First-principles data

sodium indium gallium selenide (Na2InGaSe4) in #121 by DFT (LDA) => lowest optical phonon frequency at Γ (imaginary shown as negative) 47.51 cm^-1
potassium sodium iodide (KNa4I5) in #71 by r2SCAN with spin–orbit coupling => hole-band spin splitting 0.00 meV, VB spin-splitting coefficient α 0.00 eV Å, spin splitting Δ_CB 0.00 meV, conduction-band spin-splitting constant α 0.00 eV Å